Calculated properties

formula; space group; theory; result; experiment
WNiOs2; Cmcm; r2SCAN; "ρ 19.10 g/cc; energy relative to competing phases -10 meV atom⁻¹; E_coh 7.28 eV per atom; electronic density of states at the Fermi level N(EF) 0.43 per eV per atom"; -
SrB2O4; C2/c, no. 15; r2SCAN; "ρ 3.35 g/cc; E_coh 6.56 eV per atom"; -
CsMnI3; P63/mmc; r2SCAN+U; "ρ 4.53 g/cc; energy relative to competing phases -4 meV atom⁻¹"; -
Li4CrN3; Ibca; r2SCAN; "ρ 2.73 g/cc; energy relative to competing phases 55 meV atom⁻¹; E_coh 3.76 eV per atom"; -
alpha-AgF2; Pbca, no. 61; rev-vdW-DF2; ρ 5.65 g/cc; density 5.942 g/cm³ (293 K)
NiRh3As2; P-4m2, no. 115; PBE; "ρ 10.07 g/cc; energy relative to competing phases 58 meV atom⁻¹; E_coh 5.01 eV per atom; electronic density of states at the Fermi level N(EF) 0.50 per eV per atom"; -
LiFeMo2O8; C2/m, no. 12; r2SCAN+U; ρ 4.05 g/cc; -
Li2HfH4; R-3m, no. 166; r2SCAN; "ρ 5.27 g/cc; energy relative to competing phases 57 meV atom⁻¹; E_coh 3.13 eV per atom; electronic density of states at the Fermi level N(EF) 0.11 per eV per atom"; -
Ba3Nb4O12; P4/mmm, no. 123; r2SCAN; "ρ 6.09 g/cc; energy relative to competing phases 8 meV atom⁻¹; E_coh 6.58 eV per atom; electronic density of states at the Fermi level N(EF) 0.21 per eV per atom"; -
MnRhAs; P-62m; r2SCAN; "ρ 8.58 g/cc; energy relative to competing phases -19 meV atom⁻¹; E_coh 4.36 eV per atom; electronic density of states at the Fermi level N(EF) 0.54 per eV per atom"; -
TlSbAs4S2; Pc; r2SCAN+rVV10; "ρ 5.65 g/cc; energy relative to competing phases 32 meV atom⁻¹; E_coh 3.12 eV per atom"; -
La2Cu2O5; P42/m, no. 84; r2SCAN; "ρ 6.59 g/cc; energy relative to competing phases 23 meV atom⁻¹; E_coh 5.70 eV per atom"; -